DFT results

A Mg<sub>Cu</sub> center in CuBSe<sub>2</sub> (Pna2<sub>1</sub>) (defect formation energy minimized over growth conditions) was studied in r2SCAN with HSE06 band edges, where its E<sub>form</sub> at the VBM (q = +1) equals 0.68 eV, its E<sub>form</sub> at the VBM (q = 0) equals 3.07 eV and its E<sub>form</sub> at the VBM (q = -1) equals 4.71 eV.